Computed values

Within DFT-r2SCAN, the Pd-Au-Tl compound Pd5Au2Tl (P4/mmm) is found to have a calculated density of 14.33 g/cm^3, an E_coh of 3.84 eV per atom and a DOS at E_F of 0.52 per eV per atom.
AlSbI5 (C2/m) (element: Sb) was studied in PET-MAD, harmonic (on a structure that the potential relaxed and DFT didn't), where its minimum optical mode frequency at Γ from a machine-learning force field (MLFF, imaginary modes negative) equals -26 cm-1, its MLIP highest zone-center phonon frequency without the non-analytical correction equals 400 cm-1, its phonon ω_min over cell-doubling q (ML potential, < 0 if imaginary) equals -35 cm-1, its largest imaginary phonon frequency from a machine-learning potential (given as negative, 0 if none) equals -35 cm-1 and its maximum phonon frequency (machine-learning potential) equals 416 cm-1.
NbNS4 (P-1) was studied in vdW-DF-cx, where its magnetic moment per atom equals 0.00 μB per atom.
AlInB2N4 (Cm) was studied in DFT-PBEsol, where its V/N equals 10.0 Å^3/atom.